First-principles data

At the r²SCAN level, Zn₄Au₂Rh (No. 139) shows a principal component of the electric field gradient at the zinc site of 5.41 ×10²¹ V/m², a ηQ(Zn) of 0.70, a magnitude of e²qQ/h at the Zn site of 16.0 MHz and a highest Zn NQR frequency of 4.44 MHz. At the r²SCAN level, B19 PtV (No. 51) (evaluated at temperature T = 300 K) shows a median mean free path (MFP) of heat-conducting phonons of 39 nm, a median vg (heat carriers) of 2.5 km s⁻¹ and a median τph (heat carriers) of 16 ps. According to r²SCAN, Zn₁₆RhSc₂ (No. 160) has a Sc 3d PDOS at EF (states/eV/Sc atom) of 1.43, a Rh 4d PDOS at EF (states/eV/Rh atom) of 0.64 and a Zn 3d PDOS at EF (states/eV/Zn atom) of 0.010. At the r²SCAN level, Pd₂CaP₂ (No. 123) shows a Ca 3d PDOS at EF (states/eV/Ca atom) of 0.19, a Pd 4d PDOS at EF (states/eV/Pd atom) of 0.26 and a P 3p PDOS at EF (states/eV/P atom) of 0.26. According to r²SCAN, Cu₂Y₂Te (No. 187) has a lowest zone-center optical phonon frequency (negative if imaginary) of 68.41 cm-1. According to r2SCAN+rVV10, cubic Si(111) covered by fergusonite NdNbO₄(110), lattice match 2 has a minimum interfacial distance of 1.66 angstrom. According to PBEsol, Be₂Au₂Y (No. 129) has an enthalpy of formation of -0.5 eV/atom. At the r²SCAN level, LaB₂C₂ (No. 127) shows an elastic stiffness constant C11 of 426 GPa, an elastic stiffness constant C12 of 177 GPa, an elastic stiffness constant C13 of 52.5 GPa, an elastic stiffness constant C33 of 229 GPa, an elastic stiffness constant C44 of 90.4 GPa and an elastic stiffness constant C66 of 185 GPa. At the r2SCAN+rVV10 level, Pm-3m SrTiO3(110) on R3m BaTiO3(11-20) shows an ideal work of separation of 2.85 J m⁻², a minimum interfacial distance of 2.05 angstrom and an interface dipole of 0.0143 eV. According to HSE06, SnCdCu₂Se₂S₂ (No. 5) has a valence band complexity factor Nv*K* from HSE06 of 1.3, a hole mass mh along the lowest-mass direction with the HSE06 hybrid functional of 0.75 m_0, a largest principal hole effective mass (HSE06) of 1.04 m_0, a minimum vertical separation between the two highest valence bands near the VBM (HSE06) of 0.02 eV, an assured valence-band Fermi surface complexity factor Nv*K* from HSE06 of 1.3 and an assured DOS mass md* for holes from HSE06 of 1.03 m_0. At the r²SCAN level, Ir₅Ta₄Mg (No. 123) shows a free-carrier plasma frequency of 6.27 eV, an rms Fermi velocity ⟨v_F²⟩^(1/2) of 5.48 ×10⁵ m/s, a ρ0λ product of 7.96 ×10⁻¹⁶ Ω m², a lowest Drude plasma frequency of 5.73 eV, a maximum Drude plasma frequency of 6.53 eV and a ρ0λ along the best axis of 7.01 ×10⁻¹⁶ Ω m². At the r2SCAN+rVV10 shifted to the HSE06 gap level, WV₂Se₄S₂ (No. 156) shows a static index of refraction (electronic only) of 3.59, an ε∞ of 12.9, a RI at 589 nm of 3.68, a long-wavelength birefringence of 0.854, an optical birefringence at 589 nm of 0.981 and a direct optical absorption onset E_onset at 1 μm⁻¹ of 1.18 eV. According to r2SCAN shifted to the HSE06 gap, AlInCu₂Se₄ (No. 82) has a static index of refraction (electronic only) of 2.72, an ε∞ of 7.41, a RI at 589 nm of 3.00, a long-wavelength birefringence of 0.023, an optical birefringence at 589 nm of 0.036 and a direct optical absorption onset E_onset at 1 μm⁻¹ of 1.50 eV. According to HSE06, C at the P position adjacent to an In-site vacancy in indium phosphide (remark: C_P–v_In can rearrange into a lower defect; shallow levels aren't counted) has a minimum stable charge of -3 e. At the r2SCAN+rVV10 level, MnAg₂SbSe₄ (No. 31) shows an enthalpy of formation of -0.3 eV/atom. According to r2SCAN+U+rVV10, MoVF₈ (No. 2) (remark: the magnetic order is undecided) has a magnetization M of 0.0 μB per atom.